Simulation summary

Crystal  Symmetry  Theory  Bulk modulus B [GPa]
SrCu5Al7  Imm2  r²SCAN  103
AuSbO4  P2/m  r2SCAN+rVV10  74
Zr5Rh2In4  Pbam  r²SCAN  119
CsCl-type MgRh  Pm-3m  r²SCAN  129